First-principles data

compound  symmetry  theory  result
arsenopyrite-type rhodium diphosphide  -  hybrid DFT (HSE06)  volume of the unit cell (Z = 4) 177.5 Å³
WMoP₂I₂  No. 26  r2SCAN+D3(BJ)  unit cell volume 269.4 Å³; number of atoms in the cell 12
Mn2SnSe4  P2/m  hybrid DFT (HSE06)  unit cell volume (Z = 1) 164.1 Å³
Ba2TeF2  I4/mmm  r2SCAN+rVV10  conventional cell volume (Z = 2) 263.8 Å³
LaCuAl$_3$  P2$_1$/m, no. 11  DFT (r2SCAN)  cell volume V (50 atoms) 983.5 Å³
V$_3$Cr$_5$  Cmmm, no. 65  PET-OMat-S (machine-learned potential)  volume of the unit cell (Z = 2) 194.2 Å³
BaPbZr$_2$O$_6$  Pmm2, no. 25  DFT (r2SCAN)  unit cell volume (Z = 1) 148.0 Å³
strontium pyrophosphate  C2/m, no. 12  r2SCAN+D4  cell volume 321.4 Å³; number of atoms in the cell 22